Computed values

Al6C3N2 (R-3m), Si on N's site by HSE -> transition level above valence band (0/-1) 0.16 eV, transition level below conduction band (0/-1) 0.25 eV
a-La₀.₂Al₀.₂O₀.₆, Ta dopant on a La site (Ta_{La}), ⟨…⟩ over sites by HSE (remark: this method failed its lab check; a learned potential made the glass) -> transition level above valence band (+2/+1) 3.94 eV, transition level below conduction band (+2/+1) 1.32 eV, transition level above valence band (+1/0) 4.28 eV, transition level below conduction band (+1/0) 0.98 eV, transition level above valence band (0/-1) 4.65 eV, transition level below conduction band (0/-1) 0.62 eV
S1 Se3 Sr4 (P4/mmm), Se vacancy (V_{Se}), Wyck. 1c, x/a = 0.5, y/b = 0.5, z/c = 0 by HSE (remark: further charges may be stable) -> transition level above valence band (+2/+1) 1.47 eV, transition level below conduction band (+2/+1) 1.63 eV, transition level above valence band (+1/0) 2.61 eV, transition level below conduction band (+1/0) 0.49 eV
O5 Si1 Sr1 Ti1 (C2/c), N dopant on an O site (N_{O}), 8f site at (0.19, 0.43, 0.9) by DD-RSH-CAM (remark: further charges may be stable) -> transition level above valence band (+3/+2) 2.30 eV, transition level below conduction band (+3/+2) 3.85 eV, transition level above valence band (+2/-1) 3.28 eV, transition level below conduction band (+2/-1) 2.87 eV
K1 P3 Si2 (C2/c), S dopant on a P site (S_{P}), 8f site at (0.17, 0.06, 0.94) by r²SCAN with HSE06 band edges (remark: further charges may be stable) -> transition level above valence band (+1/0) 1.64 eV, transition level below conduction band (+1/0) 0.04 eV
gamma-Si₃N₄, N vacancy (V_{N}) by r²SCAN with HSE06 band edges -> transition level above valence band (0/-1) 4.66 eV, transition level below conduction band (0/-1) 0.09 eV
Al1 Au1 Se2 (Ibam), Al vacancy (V_{Al}) by HSE -> transition level above valence band (0/-1) 0.07 eV, transition level below conduction band (0/-1) 1.97 eV, transition level above valence band (-1/-2) 0.90 eV, transition level below conduction band (-1/-2) 1.13 eV, transition level above valence band (-2/-3) 1.04 eV, transition level below conduction band (-2/-3) 1.00 eV
Rb2TbScTe4 (P2/m), N on Te's site, site 2m at 0.24 0 0.7 by DD-RSH-CAM (remark: further charges may be stable; 4f levels left out) -> transition level above valence band (+1/-1) 0.08 eV, transition level below conduction band (+1/-1) 2.03 eV
Ba3SrSb2O9 (P-1), W on Sb's site, site 2i at 0.31 0.65 0.34 by HSE -> transition level above valence band (+1/0) 4.05 eV, transition level below conduction band (+1/0) 1.07 eV, transition level above valence band (0/-1) 4.06 eV, transition level below conduction band (0/-1) 1.07 eV
monoclinic Ga₂S₃ (Cc), S vacancy (V_{S}), 4a site at (0.2, 0.09, 0.63) by r²SCAN with HSE06 band edges -> transition level above valence band (+2/0) 0.52 eV, transition level below conduction band (+2/0) 2.43 eV, transition level above valence band (0/-1) 2.44 eV, transition level below conduction band (0/-1) 0.51 eV, transition level above valence band (-1/-2) 2.48 eV, transition level below conduction band (-1/-2) 0.46 eV
B4 Mo1 Y1 (Pbam), B vacancy (V_{B}), Wyck. 4h, x/a = 0.21, y/b = 0.81, z/c = 0.5 by r²SCAN with HSE06 band edges -> transition level above valence band (+1/0) 0.29 eV, transition level below conduction band (+1/0) 0.24 eV
Be1 Li1 P1 (P4/nmm), vanadium dopant on a Li site by r²SCAN with HSE06 band edges -> transition level above valence band (+1/0) 1.14 eV, transition level below conduction band (+1/0) 0.63 eV
α-Al2O3 (R-3c), Ge on Al's site next to interstitial H by r²SCAN -> transition level above valence band (+2/0) 3.70 eV, transition level above valence band (0/-1) 4.94 eV, transition level above valence band (-1/-2) 5.30 eV
O3 Sr1 Ti1 (R3̄c), Nb dopant on a Ti site (Nb_{Ti}) by HSE (remark: By its imaginary polar vibration the perfect crystal would distort at 0 K, and these numbers are for the undistorted form) -> transition level above valence band (+1/0) 3.40 eV, transition level below conduction band (+1/0) 0.00 eV
Mo1 O3 (P6₃/m), O vacancy (V_{O}), Wyck. 6h, x/a = 0.01, y/b = 0.28, z/c = 0.25 by HSE -> transition level above valence band (+2/+1) 2.14 eV, transition level below conduction band (+2/+1) 2.18 eV, transition level above valence band (+1/0) 3.37 eV, transition level below conduction band (+1/0) 0.96 eV
zircon (ZrSiO₄), Al–N complex (Al_{Si}–N_{O}) by HSE (remark: the host may rearrange around Al_Si–N_O(+2)) -> transition level above valence band (+3/+2) 2.05 eV, transition level below conduction band (+3/+2) 4.40 eV, transition level above valence band (+2/-1) 2.26 eV, transition level below conduction band (+2/-1) 4.19 eV
Be2Te7Cl6 (Pnnm), Cl vacancy, site 8h at 0.14 0.15 0.15 by r²SCAN+rVV10 with HSE06 band edges -> transition level above valence band (+1/-1) 0.96 eV, transition level below conduction band (+1/-1) 0.83 eV
Br2 F1 La2 N1 (Ibam), La vacancy (V_{La}) by DD-RSH-CAM -> transition level above valence band (+3/+2) 1.70 eV, transition level below conduction band (+3/+2) 2.86 eV, transition level above valence band (+2/+1) 2.51 eV, transition level below conduction band (+2/+1) 2.04 eV, transition level above valence band (+1/-3) 2.63 eV, transition level below conduction band (+1/-3) 1.93 eV
monoclinic HfO₂ (P2₁/c), Sc–Y complex (Sc_{Hf}–Y_{Hf}) by PBE0 (remark: the host may rearrange around Sc_Hf–Y_Hf(+1)) -> transition level above valence band (+1/0) 0.78 eV
tetragonal rutile SnO₂, Al dopant on a Sn site (Al_{Sn}) by HSE -> transition level above valence band (+2/+1) 0.23 eV, transition level below conduction band (+2/+1) 2.61 eV, transition level above valence band (+1/0) 0.57 eV, transition level below conduction band (+1/0) 2.27 eV, transition level above valence band (0/-1) 0.71 eV, transition level below conduction band (0/-1) 2.13 eV
Al4 Ca1 O7 (C2/c), H in an interstitial position (Hᵢ) by HSE -> transition level above valence band (+1/-1) 4.04 eV, transition level below conduction band (+1/-1) 1.79 eV
Mo1 O12 Y6 (R3̄), native Y interstitial (Yᵢ) by DD-RSH-CAM (remark: further charges may be stable) -> transition level above valence band (+3/+2) 3.03 eV, transition level below conduction band (+3/+2) 2.11 eV, transition level above valence band (+2/+1) 4.17 eV, transition level below conduction band (+2/+1) 0.97 eV
a-In₀.₁₄₂₉Ga₀.₁₄₂₉Zn₀.₁₄₂₉O₀.₅₇₁₄, C dopant on a Ga site (C_{Ga}), ⟨…⟩ over sites by r²SCAN (remark: the same calculation in HSE06 failed its lab check; a learned potential made the glass) -> transition level above valence band (+1/-1) 2.38 eV
defect chalcopyrite ZnGa₂Se₄, Zn vacancy (V_{Zn}) by r²SCAN with HSE06 band edges -> transition level above valence band (-1/-2) 1.10 eV, transition level below conduction band (-1/-2) 1.41 eV